DFT results

Q: What does DFT (PBEsol) give for Ba₂PbGeF₁₂ (space group C2/m, #12)?
A: The cell volume V (32 atoms) is 473.2 Å³.